DFT results

compound; case; functional; calculated band gap [eV]
Ge3TeSeS4; two-dimensional crystal; HSE06@PBE; 0.7